DFT results

crystal; space group; theory; result
CdZrSi2O7; C2; GGA-PBEsol; "unit cell volume 271.2 Å³; number of atoms in the cell 22"
W₄AlB; I422; SCAN+rVV10; "unit cell volume 161.6 Å³; number of atoms in the cell 12; volume per atom 13.47 Å³"